DFT results

At the DFT-PBE level, TiO2 in P-3m1 shows a unit cell volume of 43.29 Å³ and a number of atoms in the cell of 3.